Simulation summary

Q: What does r²SCAN give for orthorhombic Sr3Ag3Au2 (Cmcm)?
A: The Fermi-level density of states g(EF) in the presence of SOC is 0.38 per eV per atom.

Task: estimate the r²SCAN result for rhombohedral InAl4P4N (R3m).
Answer: ρ 3.094 g/cc, ⟨dNN⟩ 2.250 Å, length of lattice vector a 3.788 Å, lattice parameter c 46.73 Å and mean bond length between the N site and its 4 nearest neighbours 2.151 Å

Q: What does r2SCAN with HSE06 band edges give for Cl on S's site in wurtzite ZnS (P63mc)?
A: The transition level ε(+/-) measured from the VBM is 3.24 eV and the transition level ε(+/-) measured down from the CBM is 0.19 eV.

Task: estimate the HSE result for monoclinic Ba3Mo2O9 (Cm).
Answer: net spin moment 0.00 Bohr magnetons per atom